{"formula": "BaCa(BO3)F", "sg": "Cm", "xc": "r²SCAN", "energy above the hull (EAH) [meV/atom]": 7, "cohesive energy [eV/atom]": 6.16, "ρ [g/cm^3]": 4.13}
{"formula": "Cs2SnBr4Cl2", "sg": "C2/m", "xc": "r²SCAN+rVV10", "energy above the hull (EAH) [meV/atom]": 35, "cohesive energy [eV/atom]": 3.07, "ρ [g/cm^3]": 4.30, "formation energy per atom including spin-orbit coupling [eV/atom]": -1.562}
{"formula": "C16H15FO4", "sg": "P-1", "xc": "r²SCAN+rVV10", "energy above the hull (EAH) [meV/atom]": 205, "cohesive energy [eV/atom]": 5.05, "ρ [g/cm^3]": 1.51}
{"formula": "NaTmMgCl6", "sg": "P-31c", "xc": "r²SCAN+rVV10", "remark": "4f levels left out", "energy above the hull (EAH) [meV/atom]": 0.0, "ρ [g/cm^3]": 3.22}
{"formula": "RbPu2F7", "sg": "Cmmm", "xc": "r²SCAN+U", "energy above the hull (EAH) [meV/atom]": 82, "ρ [g/cm^3]": 5.86}
{"formula": "Tl4GeBr6", "sg": "P4/mnc", "xc": "r²SCAN+rVV10", "energy above the hull (EAH) [meV/atom]": 3, "cohesive energy [eV/atom]": 2.89, "ρ [g/cm^3]": 6.64, "formation energy per atom including spin-orbit coupling [eV/atom]": -0.796}
{"formula": "C8H4N8Tl2", "sg": "C2/c", "xc": "r²SCAN+rVV10", "energy above the hull (EAH) [meV/atom]": 243, "cohesive energy [eV/atom]": 5.06, "ρ [g/cm^3]": 3.91, "formation energy per atom including spin-orbit coupling [eV/atom]": 0.146}
{"formula": "BaCa(OH)2Cl2", "sg": "P3m1", "xc": "r²SCAN", "energy above the hull (EAH) [meV/atom]": 74, "cohesive energy [eV/atom]": 4.43, "ρ [g/cm^3]": 3.12}
{"formula": "C19H11Br2NO", "sg": "P-1", "xc": "r²SCAN+rVV10", "energy above the hull (EAH) [meV/atom]": 252, "cohesive energy [eV/atom]": 5.39, "ρ [g/cm^3]": 1.90}
{"formula": "NaScZrO4", "sg": "Pmc21", "xc": "r²SCAN", "energy above the hull (EAH) [meV/atom]": 15, "cohesive energy [eV/atom]": 6.53, "ρ [g/cm^3]": 4.35}
{"formula": "Ag2WO2F4", "sg": "Pbcn", "xc": "r²SCAN", "energy above the hull (EAH) [meV/atom]": 0.0, "cohesive energy [eV/atom]": 4.55, "ρ [g/cm^3]": 6.15, "formation energy per atom including spin-orbit coupling [eV/atom]": -1.994}
{"formula": "Cs3BiO4", "sg": "Imm2", "xc": "r²SCAN+rVV10", "energy above the hull (EAH) [meV/atom]": 62, "cohesive energy [eV/atom]": 3.44, "ρ [g/cm^3]": 5.26, "formation energy per atom including spin-orbit coupling [eV/atom]": -1.356}
{"formula": "BaCdGeS4", "sg": "Fdd2", "xc": "r²SCAN+rVV10", "energy above the hull (EAH) [meV/atom]": 0.0, "cohesive energy [eV/atom]": 4.05, "ρ [g/cm^3]": 4.06, "observed": "density 3.96 g/cm³ (orthorhombic, directly measured)"}
{"formula": "C28H28Cl6Fe2N4O2S2", "sg": "P-1", "xc": "r²SCAN+rVV10", "energy above the hull (EAH) [meV/atom]": 320, "cohesive energy [eV/atom]": 4.70, "ρ [g/cm^3]": 1.77}
{"formula": "Cs2OsO5", "sg": "Fmm2", "xc": "r²SCAN+rVV10", "energy above the hull (EAH) [meV/atom]": 32, "cohesive energy [eV/atom]": 4.56, "ρ [g/cm^3]": 4.84, "formation energy per atom including spin-orbit coupling [eV/atom]": -1.510}
{"formula": "ZrS2", "sg": "P2_1/m", "xc": "r²SCAN", "energy above the hull (EAH) [meV/atom]": 27, "cohesive energy [eV/atom]": 5.63, "ρ [g/cm^3]": 4.19, "observed": "ZrS2 (P-3m1): cohesive energy 5.98 eV per atom (heats of formation), density 3.82 g/cm³ (pycnometry)"}
{"formula": "AgCuF3", "sg": "P6_3/mmc", "xc": "r²SCAN+U", "energy above the hull (EAH) [meV/atom]": 53, "ρ [g/cm^3]": 5.43}
{"formula": "GaNpO4(OH)2", "sg": "P-1", "xc": "r²SCAN", "energy above the hull (EAH) [meV/atom]": 84, "cohesive energy [eV/atom]": 4.85, "ρ [g/cm^3]": 6.36, "formation energy per atom including spin-orbit coupling [eV/atom]": -1.986}
{"formula": "Pm2UO6", "sg": "Immm", "xc": "r²SCAN", "remark": "4f levels left out", "energy above the hull (EAH) [meV/atom]": 0.0, "ρ [g/cm^3]": 8.62}
{"formula": "Ba5AgGa2", "sg": "I4/mcm", "xc": "r²SCAN", "energy above the hull (EAH) [meV/atom]": 27, "cohesive energy [eV/atom]": 2.63, "ρ [g/cm^3]": 4.74}
{"formula": "CsCd5Cl11", "sg": "C2/m", "xc": "r²SCAN+rVV10", "energy above the hull (EAH) [meV/atom]": 66, "cohesive energy [eV/atom]": 2.78, "ρ [g/cm^3]": 3.86}
{"formula": "Cs2CrIF6", "sg": "I4/mmm", "xc": "r²SCAN+U", "energy above the hull (EAH) [meV/atom]": 119, "ρ [g/cm^3]": 4.38, "formation energy per atom including spin-orbit coupling [eV/atom]": -2.591}
{"formula": "K2HgF4", "sg": "Fdd2", "xc": "r²SCAN", "energy above the hull (EAH) [meV/atom]": 27, "cohesive energy [eV/atom]": 3.19, "ρ [g/cm^3]": 5.31, "formation energy per atom including spin-orbit coupling [eV/atom]": -2.375}
{"formula": "ThZnAsN", "sg": "R-3m", "xc": "r²SCAN", "energy above the hull (EAH) [meV/atom]": 0.0, "cohesive energy [eV/atom]": 5.08, "ρ [g/cm^3]": 8.37, "formation energy per atom including spin-orbit coupling [eV/atom]": -1.316}
{"formula": "AuAsTe2", "sg": "P2", "xc": "r²SCAN+rVV10", "energy above the hull (EAH) [meV/atom]": 123, "cohesive energy [eV/atom]": 2.90, "ρ [g/cm^3]": 7.27, "formation energy per atom including spin-orbit coupling [eV/atom]": 0.086}
{"formula": "Eu3As2S8", "sg": "R-3c", "xc": "r²SCAN+rVV10", "energy above the hull (EAH) [meV/atom]": 39, "cohesive energy [eV/atom]": 4.15, "ρ [g/cm^3]": 4.41}
{"formula": "LiInZrSe3", "sg": "Cmcm", "xc": "r²SCAN", "energy above the hull (EAH) [meV/atom]": 65, "cohesive energy [eV/atom]": 4.09, "ρ [g/cm^3]": 5.05}
{"formula": "C16H15AgClN3", "sg": "P-1", "xc": "r²SCAN+rVV10", "energy above the hull (EAH) [meV/atom]": 253, "cohesive energy [eV/atom]": 4.91, "ρ [g/cm^3]": 1.77}
{"formula": "C18H15N3O", "sg": "P-1", "xc": "r²SCAN+rVV10", "energy above the hull (EAH) [meV/atom]": 195, "cohesive energy [eV/atom]": 5.21, "ρ [g/cm^3]": 1.49}
{"formula": "Sr2SiO4", "sg": "P2_1/m", "xc": "r²SCAN", "energy above the hull (EAH) [meV/atom]": 72, "cohesive energy [eV/atom]": 6.03, "ρ [g/cm^3]": 4.28, "observed": "Sr2SiO4 (orthorhombic, Pnma): density 4.506 g/cm³"}
{"formula": "CsCu5S3", "sg": "Pmma", "xc": "r²SCAN", "energy above the hull (EAH) [meV/atom]": 11, "cohesive energy [eV/atom]": 3.70, "ρ [g/cm^3]": 5.39}
{"formula": "Fr2SiTe3", "sg": "C2/m", "xc": "r²SCAN+rVV10", "energy above the hull (EAH) [meV/atom]": 0.0, "ρ [g/cm^3]": 5.25, "formation energy per atom including spin-orbit coupling [eV/atom]": -0.802}